Simulation summary

| formula | symmetry | system | method | remark | result |
|---|---|---|---|---|---|
| V5Te4 | C2/m | at 300 K | r²SCAN | - | lattice thermal conductivity along the a axis 4.0 W m-1 K-1; phonon thermal conductivity along b 11 W m-1 K-1; LTC along the c-axis 4.3 W m-1 K-1 |
| CrCo4Ni | P4/mmm | - | r²SCAN | - | Re εr at 633 nm wavelength -11; imaginary relative permittivity (2nk) at 633 nm 29 |
| CrF6 | R-3 | - | vdW-DF3-opt2 | - | average volume per atom 12.8 A^3/atom |
| TaLaBa2O6 | C2/m, No. 12 | -1% isotropic strain within the (001) plane | r2SCAN+D3(BJ) | - | lowest zone-centre optic mode frequency (negative when imaginary) 76.00 cm^-1; ε∞ (isotropic average) 4.331; mean long-wavelength refractive index 2.081 |
| Pu2ScTl3S6 | C2/m, No. 12 | - | HSE06 | - | computed direct gap Eg^dir 2.23 eV |
| MgBaTe2 | Pnma, No. 62 | v_{Ba}, at the defect's most favorable μ limit | r2SCAN+rVV10 with HSE06 band edges | further charges may be stable | defect formation energy ΔHD,q (q = +2, EF = EV) 0.33 eV; defect formation energy ΔHD,q (q = 0, EF = EV) 1.02 eV; defect formation energy ΔHD,q (q = -1, EF = EV) 1.57 eV; defect formation energy ΔHD,q (q = -2, EF = EV) 2.29 eV |
| NpFrSe3 | Pm-3m, No. 221 | - | r2SCAN+rVV10 | - | μ0M 0.14 T; spin polarization P at the Fermi energy 100 % |
| In2PAs | R-3m, No. 166 | - | PET-OMat-S (machine-learned potential) | without LO-TO splitting | top zone-centre optical mode 342 cm^-1 |